DFT results

| Crystal | Space group | Functional | Formation energy [eV per atom] |
|---|---|---|---|
| BaTaP2 (barium tantalum phosphide) | R-3m, #166 | r2SCAN+SOC | -0.91 |
| Na2SrHgSb2 (sodium strontium mercury antimonide) | Pmc2_1, #26 | r2SCAN+rVV10 | -0.71 |
| intermetallic Hf2TiRh | P4/mmm, #123 | DFT-r2SCAN | -0.48 |
| PbHgS2 (lead mercury sulfide) | Fd-3m, #227 | r2SCAN+rVV10 | -0.37 |